Computed values

At the PET-MAD-S 1.6 (machine-learned potential) level, zircon-type LaO$_4$V shows a volume of the unit cell of 364.1 Å³ and a number of formula units Z of 4.
At the r2SCAN level, MgO$_3$Sn$_2$ (#62) shows a unit cell volume (Z = 4) of 375.8 Å³.
At the rVV10 level, C8H7ClO2Ru (P-1) shows a cell volume V of 438.4 Å³ and a number of atoms in the cell of 38.
At the r2SCAN level, AlTi2O4 (Fd-3m) shows a cell volume V of 575.1 Å³, a number of formula units Z of 8 and a volume per atom of 10.27 Å³.
According to PET-OMAD-S (machine-learned potential), TiNbC (P3m1) has a cell volume V of 39.95 Å³, a number of atoms in the cell of 3 and a volume per atom of 13.32 Å³.
At the r2SCAN level, Al$_3$AsPSb (#156) shows a unit-cell volume (6 atoms) of 144.7 Å³.
At the r2SCAN level, AgCu$_2$In (#216) shows a cell volume of 247.1 Å³ and a number of atoms in the cell of 16.
At the r2SCAN level, Co$_2$Pb$_3$Ru (#51) shows a unit cell volume (12 atoms) of 244.9 Å³.
At the HSE06 level, Ba$_7$In$_3$O$_2$ (#65) shows a unit cell volume of 807.9 Å³ and a number of atoms in the cell of 24.
According to SOGGA, BGe$_2$Ru$_2$Sr (#123) has a cell volume of 96.24 Å³ and a number of formula units Z of 1.
According to HSE06, CsKSe (#129) has a unit cell volume (Z = 2) of 242.7 Å³.
At the MS2 level, CoAuIn3 (P3m1) shows a unit-cell volume (5 atoms) of 95.67 Å³.
According to r2SCAN, MoSi2-type Hf2Cu (I4/mmm) has a unit cell volume of 111.2 Å³ and a number of formula units Z of 2.
According to r2SCAN, As$_2$BeMg$_3$O (#123) has a cell volume of 130.5 Å³ and a number of formula units Z of 1.
At the LDA level, LiInNCl (R3m) shows a unit-cell volume (hexagonal axes, Z = 3) of 177.5 Å³.
At the PBEsol level, Co$_6$Sc$_3$TiZr$_2$ (#65) shows a conventional cell volume (24 atoms) of 352.7 Å³ and a volume per atom of 14.70 Å³.
According to r2SCAN, Ba$_5$O$_{10}$Ru$_2$ (#194) has a volume of the unit cell of 552.2 Å³ and a number of formula units Z of 2.
At the PBE level, Ba$_3$Cl$_4$O$_2$Sr (#8) shows a unit-cell volume (20 atoms) of 585.3 Å³.
According to SCAN+rVV10, CuPt$_2$ (#227) has a unit cell volume (Z = 8) of 371.7 Å³.
At the PET-MAD-S 1.6 (machine-learned potential) level, I$_4$Li$_2$Mg (#74) shows a unit cell volume of 849.4 Å³, a number of formula units Z of 4 and a volume per atom of 30.33 Å³.
According to LDA, Ir has a volume of the conventional unit cell (4 atoms) of 55.05 Å³.
At the PBEsol level, Hg$_4$S$_7$SeZn$_4$ (#156) shows a unit cell volume of 360.0 Å³ and a number of formula units Z of 1.
At the PBEsol level, CrN (#189) shows a cell volume V (6 atoms) of 51.52 Å³.
At the r2SCAN level, Al$_3$CdZr$_3$ (#187) shows a cell volume V (7 atoms) of 136.5 Å³ and a volume per atom of 19.50 Å³.